First-principles data

We ran PBE on K4HBr3 (space group Pm-3m) and found that its atomic volume is 35.6 Å3/atom.
When Ga2Zr (space group Fd-3m) is calculated with r²SCAN, the formation enthalpy is -0.55 eV/atom.
We ran HSE06 on MgK2P2 (space group P-421m) and found that its calculated minimum vertical gap between the valence and conduction bands is 2.05 eV.
We ran r²SCAN on Fe3TcZr2 (space group P63/mmc) and found that its calculated density is 8.06 g/cm3, its energy above the convex hull of competing phases is 23 meV per atom, its cohesive energy E_c is 5.49 eV/atom and its density of states at the Fermi energy is 0.36 per eV per atom.
We ran revPBE on Cl replacing C in Nb2TaCN2 (space group P3m1) (substitution level 1/4) (remark: doubtful: it includes the strain energy of another functional's geometry) and found that its energy of substitution is 1.43 eV.
We ran VASP (PBEsol) on ZnSe (dopant: Li, doping density: 10^19/cm³, growth: 1000 °C at anion share 1) and found that its log10 hole carrier concentration (cm-3) is 18.70 and its dopant chemical potential relative to saturation is -0.670 eV.
Experimentally, Mg2BN2Br (monoclinic) has a density of 3.004 g/cm³ (powder, X-ray density). When Mg2BN2Br (space group C2/c) is calculated with r²SCANh, the calculated minimum vertical gap between the valence and conduction bands is 5.13 eV, the calculated density is 3.02 g/cm3 and the energy above the convex hull of competing phases is 8 meV per atom.
When K2Ge3O7 (space group P42/mnm) is calculated with r²SCAN+rVV10, the atomic volume is 15.4 Å3/atom.
When AgTlI2 (space group I4/mcm) is calculated with a fit to the RPA's screening (on r²SCAN's bands), the range-separation parameter μ is 1.20 Å⁻¹.
When monoclinic InSe (space group C2/m) is calculated with r²SCAN+rVV10 with independent particles and r²SCAN+rVV10's gap, where absorption reaches 1 per μm (remark: by direct transitions alone, 0.31 eV above the indirect gap), the absorption onset (α = 1 μm⁻¹) is 1.58 eV.
When Sn2Au2Ba (space group P4/nmm) is calculated with r²SCAN, for the best-conducting or the mean polarisation, the E_pl of the lowest plasmon mode (best-conducting or average polarization) is 11.09 eV.
We ran r²SCAN on AgCs2Sb (space group Cmcm) and found that its magnetization M is 0.00 μB per atom.
When PtNaSb (space group F-43m) is calculated with r²SCAN, the solar absorptance of a flat surface is 29 %, the plasmonic figure of merit −ε′/ε″ at 633 nm is 2.36, the reflectivity R(λ = 633 nm) is 79 %, the daylight transmittance at a film thickness of 10 nm is 64 %, the ΔR between polarizations at 633 nm is 0 points and the average interband ε_2 from 800 to 2500 nm is 20.7.
When Mg3Tl2Cl6 (space group P-3m1) is calculated with r²SCAN+rVV10, the formation enthalpy is -1.76 eV/atom.
We ran PBEsol on Si8BAs (space group P1) (compare: mixture) and found that its DFT energy gap at the PBEsol level is 0.26 eV.
When Mn3F8 (space group C2/m) is calculated with r²SCAN+U+rVV10, the calculated density is 3.63 g/cm3 and the energy above the convex hull of competing phases is 20 meV per atom.